Calculated properties

| Crystal | Symmetry | Method | Result |
|---|---|---|---|
| K₂TiSnO₄ | No. 59 | r2SCAN meta-GGA | density-of-states mass of conduction electrons 3.8 m0; conduction band effective density of states Nc at 300 K 1.8e+20 per cm³; energy separation between the two lowest conduction bands 0.00 eV; effective hole mass 1.7 m0; mh* (DOS) 2.0 m0; NV (300 K) 6.9e+19 per cm³ |
| SrYBO₄ | No. 11 | r2SCAN meta-GGA | density-of-states mass of conduction electrons 1.9 m0; conduction band effective density of states Nc at 300 K 6.7e+19 per cm³; energy separation between the two lowest conduction bands 1.25 eV; effective hole mass 2.3 m0; mh* (DOS) 5.0 m0; NV (300 K) 2.8e+20 per cm³ |
| wolframite InTaO4 | P2/c | r2SCAN meta-GGA | density-of-states mass of conduction electrons 2.0 m0; conduction band effective density of states Nc at 300 K 6.9e+19 per cm³; energy separation between the two lowest conduction bands 0.12 eV; effective hole mass 2.9 m0; mh* (DOS) 4.3 m0; NV (300 K) 2.2e+20 per cm³ |
| FrPaF₆ | No. 148 | r2SCAN meta-GGA | density-of-states mass of conduction electrons 48 m0; conduction band effective density of states Nc at 300 K 8.3e+21 per cm³; energy separation between the two lowest conduction bands 0.54 eV; effective hole mass 3.2 m0; mh* (DOS) 6.2 m0; NV (300 K) 3.9e+20 per cm³ |
| Na₂Zn₃F₈ | No. 12 | r2SCAN meta-GGA | density-of-states mass of conduction electrons 0.55 m0; conduction band effective density of states Nc at 300 K 1e+19 per cm³; energy separation between the two lowest conduction bands 4.23 eV; effective hole mass 6.7 m0; mh* (DOS) 6.9 m0; NV (300 K) 4.5e+20 per cm³ |
| CoMnAlO₄ | No. 91 | r²SCAN+U | density-of-states mass of conduction electrons 5.8 m0; conduction band effective density of states Nc at 300 K 3.5e+20 per cm³; gap to the next-higher conduction band in the same spin channel 0.00 eV; effective hole mass 6.0 m0; mh* (DOS) 5.3 m0; NV (300 K) 3.1e+20 per cm³ |
| FrCaAlF6 | Imma | r2SCAN meta-GGA | density-of-states mass of conduction electrons 0.47 m0; conduction band effective density of states Nc at 300 K 8.1e+18 per cm³; energy separation between the two lowest conduction bands 1.83 eV; effective hole mass 9.6 m0; mh* (DOS) 8.9 m0; NV (300 K) 6.7e+20 per cm³ |
| RbTlO₂ | No. 166 | r2SCAN meta-GGA | density-of-states mass of conduction electrons 0.31 m0; conduction band effective density of states Nc at 300 K 4.3e+18 per cm³; energy separation between the two lowest conduction bands 4.23 eV; effective hole mass 2.0 m0; mh* (DOS) 7.9 m0; NV (300 K) 5.6e+20 per cm³ |
| Cd2(SO4)(OH)2 | P21/c | r2SCAN meta-GGA | density-of-states mass of conduction electrons 0.43 m0; conduction band effective density of states Nc at 300 K 7e+18 per cm³; energy separation between the two lowest conduction bands 1.84 eV; effective hole mass 5.4 m0; mh* (DOS) 6.5 m0; NV (300 K) 4.2e+20 per cm³ |
| silver(I) tetrafluoroborate (AgBF₄) | No. 62 | r2SCAN meta-GGA | density-of-states mass of conduction electrons 0.62 m0; conduction band effective density of states Nc at 300 K 1.2e+19 per cm³; energy separation between the two lowest conduction bands 1.80 eV; effective hole mass 14 m0; mh* (DOS) 18 m0; NV (300 K) 2e+21 per cm³ |
| RbCeSe₂ | No. 166 | r²SCAN+rVV10 | density-of-states mass of conduction electrons 20 m0; conduction band effective density of states Nc at 300 K 2.2e+21 per cm³; gap to the next-higher conduction band in the same spin channel 0.00 eV; mh* (DOS) 27 m0; NV (300 K) 3.4e+21 per cm³; separation of the two highest valence bands in the VBM spin channel 1.53 eV |
| potassium hexahydroxoplumbate(IV) (K₂Pb(OH)₆) | No. 148 | r2SCAN meta-GGA | density-of-states mass of conduction electrons 0.50 m0; conduction band effective density of states Nc at 300 K 8.9e+18 per cm³; energy separation between the two lowest conduction bands 4.42 eV; effective hole mass 4.7 m0; mh* (DOS) 11 m0; NV (300 K) 9.3e+20 per cm³ |
| La4Cu2ZnMoO12 | C2/m | r2SCAN meta-GGA | density-of-states mass of conduction electrons 16 m0; conduction band effective density of states Nc at 300 K 1.6e+21 per cm³; gap to the next-higher conduction band in the same spin channel 0.01 eV; effective hole mass 10 m0; mh* (DOS) 9.5 m0; NV (300 K) 7.3e+20 per cm³ |
| NaLi₂MnO₄ | No. 31 | r²SCAN+U | density-of-states mass of conduction electrons 3.5 m0; conduction band effective density of states Nc at 300 K 1.6e+20 per cm³; gap to the next-higher conduction band in the same spin channel 0.00 eV; energy distance to the bottom of the conduction band of opposite spin 0.79 eV; effective hole mass 7.3 m0; mh* (DOS) 6.5 m0 |
| CoP₂O₇ | No. 2 | r²SCAN+U | density-of-states mass of conduction electrons 9.0 m0; conduction band effective density of states Nc at 300 K 6.8e+20 per cm³; gap to the next-higher conduction band in the same spin channel 0.08 eV; effective hole mass 8.1 m0; mh* (DOS) 7.4 m0; NV (300 K) 5.1e+20 per cm³ |
| C₁₈H₄₈Ge₅ | No. 146 | r²SCAN+rVV10 | density-of-states mass of conduction electrons 0.91 m0; conduction band effective density of states Nc at 300 K 2.2e+19 per cm³; energy separation between the two lowest conduction bands 0.57 eV; effective hole mass 13 m0; mh* (DOS) 8.8 m0; NV (300 K) 6.6e+20 per cm³ |